Task: estimate the rev-vdW-DF2 result for TaHfW3 (I4mm).
Answer: near-Fermi-level density of states (DOS, window half-width ≈ 0.2 eV) 0.868 states/eV per atom

Q: What does HSE06 hybrid DFT give for tetragonal LiCu2AsSe4 (I-42m)?
A: The calculated minimum direct energy gap is 0.92 eV, the calculated band gap with SOC is 0.84 eV and the calculated direct band gap with SOC is 0.84 eV.

Q: What does r2SCAN + spin-orbit coupling give for RaCrF4 (I4/mcm)?
A: The magnetic anisotropy energy density is -0.27 MJ/m³ and the magnetocrystalline anisotropy (MCA) is -0.18 meV per magnetic atom.

Q: What does r2SCAN+rVV10 give for Ti2SeS2 (C2/m)?
A: The maximum on-site magnetic moment is 0.39 Bohr magnetons, the volume magnetization μ0M is 0.01 T, the absolute value of the spin polarization at EF is 18 % and the magnetic energy difference ΔE = E_other − EFM (lowest-energy other order) is -7 meV per magnetic atom.